Simulation summary

- Ca₃SnF₂ (space group Cmcm, No. 63): r2SCAN volume of the conventional unit cell 548.6 Å³, number of formula units Z 4, volume per atom 22.86 Å³
- PtNb₈Se₂₀ (space group C2/m, No. 12): r²SCAN+rVV10 volume of the conventional unit cell 1311 Å³, number of formula units Z 2
- Ag₃I₅ (space group R-3m, No. 166): r²SCAN+rVV10 volume of the conventional unit cell (hexagonal axes) 795.6 Å³, number of formula units Z 3
- Ca4GaNbO8 (space group P21/c): r2SCAN volume of the conventional unit cell (56 atoms) 748.7 Å³
- CsCdBr3 (space group P63/mmc): PBEsol volume of the conventional unit cell (Z = 2) 338.2 Å³, volume per atom 33.82 Å³
- defect chalcopyrite manganese gallium selenide: r2SCAN volume of the conventional unit cell (14 atoms) 352.5 Å³, volume per atom 25.18 Å³
- Bi14WO24 (space group P1): r2SCAN volume of the conventional unit cell 666.9 Å³, number of formula units Z 1
- NaTl₃Ga₂I₆ (space group C2/m, No. 12): r²SCAN+rVV10 volume of the conventional unit cell (Z = 2) 907.9 Å³